LiCu2P2 [I4/mmm] by DFT (r2SCAN) → high-energy cut-off of the phonon spectrum 65 meV
L21 YCu2In by DFT (r2SCAN) → high-energy cut-off of the phonon spectrum 24 meV
ZrOs [Pm-3m] by PBEsol with spin–orbit coupling → high-energy cut-off of the phonon spectrum 37 meV
B2 WMo [Pm-3m] by DFT (r2SCAN) → high-energy cut-off of the phonon spectrum 34 meV
ZrPd2Si2 [I4/mmm] by DFT (r2SCAN) → high-energy cut-off of the phonon spectrum 65 meV
Ba2PdCuP2 [P-6m2] by DFT (r2SCAN) → high-energy cut-off of the phonon spectrum 36 meV
ZrIn2 [I41/amd] by DFT (r2SCAN) → high-energy cut-off of the phonon spectrum 25 meV
β-WB [Cmcm] by PBEsol with spin–orbit coupling → high-energy cut-off of the phonon spectrum 89 meV
HfNb15 [Pm-3m] by PBEsol with spin–orbit coupling → high-energy cut-off of the phonon spectrum 27 meV
Ti2In2N [R-3m] by DFT (r2SCAN) → high-energy cut-off of the phonon spectrum 70 meV
CaGa [Cmcm] by DFT (r2SCAN) → high-energy cut-off of the phonon spectrum 26 meV
CaCu5 [P6/mmm] by DFT (r2SCAN) → high-energy cut-off of the phonon spectrum 35 meV